{"compound": "monoclinic Rb₂CaCe₂S₆", "space_group": "C2/m", "method": "r²SCAN+rVV10", "mean Bader charge on rubidium atoms [e]": 0.82, "mean Bader charge on calcium atoms [e]": 1.52, "mean Bader charge on cerium atoms [e]": 1.97, "mean Bader charge on sulfur atoms [e]": -1.19}
{"compound": "Mg2Cu2Zn", "space_group": "C2/c", "method": "r²SCAN", "elastic constant C44 [GPa]": 29.3, "elastic constant C55 [GPa]": 51.7, "elastic constant C66 [GPa]": 35.6, "elastic constant C15 [GPa]": -13.3, "elastic constant C25 [GPa]": -0.1, "elastic constant C35 [GPa]": -11.1}